{"formula": "CaScZn17", "sg": "R3m", "xc": "r2SCAN", "L*": 83, "CIELAB red-green coordinate a*": -1, "CIELAB b*": -6, "metric chroma C*ab": 6}
{"formula": "ordered InP0.5Sb0.5", "sg": "R3m, No. 160", "case": "lattice fixed to that of In2AsSb", "xc": "PET-MAD-S 1.6 (machine-learned potential)", "lowest zone-center optical phonon frequency (negative if imaginary) [1/cm]": 32.95}
{"formula": "CaZnSn", "sg": "P63mc", "case": "electrons", "xc": "r2SCAN + SOC", "remark": "The undoped crystal's own electrons and holes change the coefficient by 10 μV/K or more up to 10²⁰ per cm³ at 300 K, up to 10²¹ at 600 K and up to 10²¹ at 900 K, and the second set's often at heavier doping and lower temperature too. Those values hang on the overlap, and on giving electrons and holes the same relaxation time. r2SCAN can close a real gap", "thermoelectric power at 900 K and a carrier density of 1e+18 cm⁻³ [μV/K]": -37, "thermoelectric power at 900 K and a carrier density of 1e+19 cm⁻³ [μV/K]": -38, "thermoelectric power at 900 K and a carrier density of 1e+20 cm⁻³ [μV/K]": -44, "thermoelectric power at 900 K and a carrier density of 1e+21 cm⁻³ [μV/K]": -61}
{"formula": "Sr2SnS4(100) covered by lead sulfide (110)", "xc": "r2SCAN+rVV10", "work of interfacial separation [J/m²]": 0.632, "closest atomic contact across the interface [Å]": 2.86, "interfacial dipole energy [eV]": 0.964}